DFT results

Within r2SCAN, Y5Ir2Au (I4/mcm) is found to have a ΔE_hull of 2 meV/atom, a cohesive energy E_c of 5.60 eV per atom, a density of states at the Fermi energy of 0.61 per eV per atom, a γ_band of 11.52 mJ/(mol K²), a mass per unit volume of 8.71 g/cm^3 and a formation energy per atom including spin-orbit coupling of -0.812 eV per atom.
Within r2SCAN, Nb2VFe (P4/mmm) is found to have a ΔE_hull of 81 meV/atom, a cohesive energy E_c of 5.53 eV per atom, a density of states at the Fermi energy of 0.76 per eV per atom, a γ_band of 7.20 mJ/(mol K²) and a mass per unit volume of 8.04 g/cm^3.
BaLa3Ga4 (Pmmn) was studied in r²SCAN+rVV10, harmonic, at constant volume, where its lattice specific heat at 298 K in the harmonic approximation (r2SCAN) equals 195.2 J/(mol K).
Within r2SCAN, ScZn2In (P4/mmm) is found to have a ΔE_hull of 51 meV/atom, a cohesive energy E_c of 2.67 eV per atom, a density of states at the Fermi energy of 0.58 per eV per atom, a γ_band of 5.44 mJ/(mol K²) and a mass per unit volume of 6.60 g/cm^3.
Within PBEsol+DMFT, MoAl3Cu2 (Imm2) is found to have a Sommerfeld parameter γ of 5.040 mJ/(mol K²).
La6PdGa3 (Pnnm) was studied in r2SCAN, where its ΔE_hull equals 91 meV/atom, its cohesive energy E_c equals 4.14 eV per atom, its density of states at the Fermi energy equals 0.82 per eV per atom, its γ_band equals 19.3 mJ/(mol K²) and its mass per unit volume equals 6.55 g/cm^3.
V4CoRu5 (P4/mmm) was studied in r2SCAN, where its ΔE_hull equals 30 meV/atom, its cohesive energy E_c equals 5.74 eV per atom, its density of states at the Fermi energy equals 0.75 per eV per atom, its γ_band equals 17.6 mJ/(mol K²) and its mass per unit volume equals 9.59 g/cm^3.
La2Ag2GeSi (P-6m2) was studied in r2SCAN, where its ΔE_hull equals 4 meV/atom, its cohesive energy E_c equals 4.36 eV per atom, its density of states at the Fermi energy equals 0.13 per eV per atom, its γ_band equals 1.86 mJ/(mol K²) and its mass per unit volume equals 6.87 g/cm^3.